Calculated properties

When Zn3PbSn2As2P4 in I212121 is calculated with PET-MAD-S 1.6 (machine-learned potential), the cell volume V is 1150 Å³ and the number of formula units Z is 4. We ran r2SCAN on Ga2Mg2O5 in C2/m and found that its unit cell volume is 361.4 Å³ and its number of formula units Z is 4. We ran PBEsol on PdPtGeSi in Pmc2_1 and found that its unit-cell volume (Z = 2) is 122.9 Å³ and its volume per atom is 15.36 Å³. We ran PET-OMat (a learned potential that was trained on PBE), at its own relaxed structure and not DFT's on PtPb in P63/mmc and found that its unit-cell volume (4 atoms) is 93.00 Å³. We ran r2SCAN on BiCa4TeSBr in I-4m2 and found that its unit cell volume is 477.1 Å³ and its number of atoms in the cell is 16. When Ni3Pd3CoMn in P-4m2 is calculated with PET-OMat-S (machine-learned potential), the volume of the unit cell is 103.5 Å³ and the number of formula units Z is 1. We ran PBE on beta-NiZn in Pm-3m and found that its unit cell volume (Z = 1) is 24.08 Å³. When Sn2WZrS8 in C2/m is calculated with r2SCAN, the volume of the unit cell (Z = 2) is 566.0 Å³. When Sb4Se3Te3 in C2/m is calculated with LDA, the conventional cell volume (20 atoms) is 579.6 Å³. We ran r²SCANh on barium zinc tantalate (Ba3ZnTa2O9) in P-3m1 and found that its cell volume (Z = 1) is 204.9 Å³. When C10H10F6BrN2P in C2/m is calculated with r²SCAN+D3(BJ), the unit cell volume is 688.4 Å³ and the number of formula units Z is 2. We ran r²SCAN+U on TiSc2O5 in Cmc2_1 and found that its unit cell volume is 400.0 Å³, its number of formula units Z is 4 and its volume per atom is 12.50 Å³. We ran PBE+D3(BJ) on GaInTe2 in P6_3mc and found that its cell volume V (8 atoms) is 260.6 Å³ and its volume per atom is 32.57 Å³. When ZrHf2C3 in I4/mmm is calculated with LDA, the cell volume V is 146.0 Å³, the number of formula units Z is 2 and the volume per atom is 12.17 Å³. We ran r²SCAN+U on Nb2CrO6 in Cmmm and found that its unit cell volume is 240.3 Å³ and its number of formula units Z is 2. We ran HSE06 on AuAgIn4 in P4/mmm and found that its volume of the unit cell is 145.0 Å³, its number of atoms in the cell is 6 and its volume per atom is 24.16 Å³. When SbAlPAs in P3m1 is calculated with r2SCAN, the cell volume (4 atoms) is 112.7 Å³. We ran PBEsol on Pd3Nb4 in P6/mmm and found that its unit cell volume (7 atoms) is 114.2 Å³. When Pd2Pt2Fe3Mn in Pmmm is calculated with MACE-MPA-0 (machine-learned potential), the conventional cell volume (Z = 1) is 112.9 Å³. When Nb2Ti3BSb3 in P6_3/mcm is calculated with r2SCAN, the unit-cell volume (18 atoms) is 311.6 Å³. When AlBNAs in P-6m2 is calculated with PET-OMat-S+D3(BJ) (machine-learned potential), the unit-cell volume is 61.40 Å³ and the number of atoms in the cell is 4. We ran r2SCAN on KH2PO3S in Cm and found that its unit-cell volume (Z = 2) is 227.2 Å³. We ran MACE-MPA-0 (machine-learned potential) on Nb5Te4 in I4/m and found that its cell volume is 390.0 Å³ and its number of atoms in the cell is 18. When Ag3Gd3Si2Ge in P-62m is calculated with SevenNet-0 (machine-learned potential), the unit cell volume (Z = 1) is 189.1 Å³.